| Formula | Space group | Theory | Remark | Result |
|---|---|---|---|---|
| In3SnBi | P21/m | r2SCAN meta-GGA | - | unit cell volume (Z = 2) 288.2 Å³ |
| orthorhombic Sn₂CSi | Pmm2, orthorhombic | DFT (PBEsol) | - | unit cell volume (Z = 1) 79.95 Å³ |
| KRb2P | Fm-3m | r2SCAN meta-GGA | - | unit cell volume 554.0 Å³; number of atoms in the cell 16; volume per atom 34.63 Å³ |
| ScZrN2 | R-3m | DFT (PBEsol) | - | unit cell volume (hexagonal axes) 137.5 Å³; number of formula units Z 3 |
| M'-yttrium tantalate | - | SevenNet-0+D3(BJ) (machine-learned potential) | - | unit cell volume (Z = 2) 148.9 Å³ |
| BaIn2O4 | Fd-3m | DFT (PBE) | - | unit cell volume (Z = 8) 929.6 Å³ |
| tetragonal tungsten triselenide | P4̄2₁m, tetragonal | PET-MAD-S 1.6 (machine-learned potential) | - | unit cell volume 620.2 Å³; number of formula units Z 4 |
| orthorhombic Sr₂Cu₉Al | Cmmm, orthorhombic | r2SCAN meta-GGA | - | unit cell volume 385.0 Å³; number of atoms in the cell 24; volume per atom 16.04 Å³ |
| trigonal K₂TiN₂ | P3̄m1, trigonal | HSE06 hybrid DFT | - | unit cell volume (Z = 1) 92.47 Å³ |
| Li4BiH4 | I4/m | PET-OMat-S (machine-learned potential) | doubtful: it relaxed to a cell whose proportions differ from the given one's by over 8% | unit cell volume (18 atoms) 201.8 Å³ |
| tetragonal RhPt₂Cu₅ | I4/mmm, tetragonal | MACE-MPA-0 (machine-learned potential) | - | unit cell volume (16 atoms) 212.8 Å³ |
| φ-AgIn₂ | - | DFT (PBE) | - | unit cell volume 280.9 Å³; number of formula units Z 4 |
| ottemannite Sn2S3 | Pnma | r2SCAN+rVV10 | - | unit cell volume 475.0 Å³; number of atoms in the cell 20 |
| monoclinic CsHgScSe₃ | P2₁/m, monoclinic | r2SCAN+rVV10 | - | unit cell volume (12 atoms) 357.8 Å³ |
| monoclinic Ca₃Mg₉Al₈Si₁₂O₄₈ | C2, monoclinic | r2SCAN meta-GGA | - | unit cell volume 1544 Å³; number of atoms in the cell 160 |
| tetragonal copper bismuth oxide | P4/ncc, tetragonal | r2SCAN+rVV10 | - | unit cell volume 412.4 Å³; number of atoms in the cell 28 |
| monoclinic Sc₂IrGe₂ | C2/m, monoclinic | r2SCAN meta-GGA | - | unit cell volume 362.4 Å³; number of formula units Z 4; volume per atom 18.12 Å³ |
| ScLiH2F2 | R3m | optB88-vdW | - | unit cell volume (hexagonal axes, 18 atoms) 191.8 Å³ |
| tetragonal CSi₃ | P4̄m2, tetragonal | DFT-LDA | - | unit cell volume (Z = 1) 57.54 Å³; volume per atom 14.39 Å³ |
| monoclinic Ag₂TeO₆ | C2/m, monoclinic | r2SCAN meta-GGA | - | unit cell volume (18 atoms) 218.3 Å³ |
| orthorhombic MoV₅ | Cmmm, orthorhombic | PET-OMat-S (machine-learned potential) | - | unit cell volume 165.7 Å³; number of formula units Z 2; volume per atom 13.81 Å³ |
| tetragonal TiTaNbCo₉ | P4mm, tetragonal | MACE-MPA-0 (machine-learned potential) | - | unit cell volume (Z = 1) 144.2 Å³; volume per atom 12.02 Å³ |
| cubic Cu₆MnTaS₈ | F4̄3m, cubic | r2SCAN meta-GGA | - | unit cell volume 1295 Å³; number of formula units Z 4 |
| tetragonal MgNbPt₂ | P4/mmm, tetragonal | PET-OMat-S (machine-learned potential) | - | unit cell volume 64.68 Å³; number of atoms in the cell 4 |
| tetragonal ordered MgTe₀.₂₅Se₀.₅S₀.₂₅ | P4̄m2, tetragonal | r2SCAN meta-GGA | - | unit cell volume (8 atoms) 216.0 Å³ |
| monoclinic ordered BaLaAgSe₀.₅S₂.₅ | Cm, monoclinic | r2SCAN meta-GGA | - | unit cell volume (24 atoms) 652.8 Å³ |
| NbAg2 | Immm | MACE-MPA-0 (machine-learned potential) | - | unit cell volume (6 atoms) 105.4 Å³; volume per atom 17.57 Å³ |
| L12 PtNi₃ | Pm3̄m, cubic | DFT (PBEsol) | - | unit cell volume 46.63 Å³; number of formula units Z 1 |
| triclinic ordered CuGa₂S₃I₀.₅Br₀.₅ | P1, triclinic | DFT (PBEsol) | - | unit cell volume (14 atoms) 305.7 Å³ |
| Sc3HfFe2Co2Sn4 | Pm | r2SCAN meta-GGA | - | unit cell volume 225.7 Å³; number of atoms in the cell 12; volume per atom 18.81 Å³ |
| rhombohedral ordered HgS₀.₅Se₀.₂₅Te₀.₂₅ | R3m, rhombohedral | LDA+U | - | unit cell volume (hexagonal axes) 665.0 Å³; number of atoms in the cell 24; volume per atom 27.71 Å³ |
| spinel silicon nitride | - | r2SCAN meta-GGA | - | unit cell volume 461.9 Å³; number of formula units Z 8 |